[r²SCAN] Y2PdAl6Si4 (R-3m): theoretical bandgap energy = 0.00 eV
[r²SCAN] Fe2RhIr6 (P-1): theoretical bandgap energy = 0.00 eV
[sX-LDA] InAlS2 (P-1): theoretical bandgap energy = 0.57 eV
[HSE] BaAlGeF (P4/nmm): theoretical bandgap energy = 0.00 eV
[r²SCAN+rVV10] GeSeS (Pmm2): theoretical bandgap energy = 0.27 eV
[r²SCAN+D3(BJ)-ATM] Sr2ScO3Cl (P4/nmm): theoretical bandgap energy = 4.61 eV
[MS-PBEl] rock-salt TiN (Fm-3m): theoretical bandgap energy = 0.00 eV [experiment: band gap = 0 eV (rock-salt (B1), a metal, no gap)]
[r²SCAN] Sc2RuZn (P4/mmm): theoretical bandgap energy = 0.00 eV
[GGA-PBEsol] lakargiite (calcium zirconium trioxide): theoretical bandgap energy = 4.02 eV
[HSE] Cs2PdICl3 (Amm2): theoretical bandgap energy = 2.51 eV
[vdW-DF3-opt2] GaAl2P2Sb (I-4m2): theoretical bandgap energy = 1.01 eV
[N12-SX] NaO (disodium peroxide) (Cmce), (110) surface plane, 10.7 Å film: theoretical bandgap energy = 3.06 eV
[HSE] PtNi3O6 (R3) (remark: not the ground state; doubtful): theoretical bandgap energy = 1.19 eV
[r²SCAN] V4Cr3Co (Pmmm): theoretical bandgap energy = 0.00 eV
[HSE] GeSi2N4 (R-3): theoretical bandgap energy = 5.33 eV
[HSE] BeMg2Zn2Te5 (R3m), +2.4% uniaxial strain along [1-100]: theoretical bandgap energy = 2.52 eV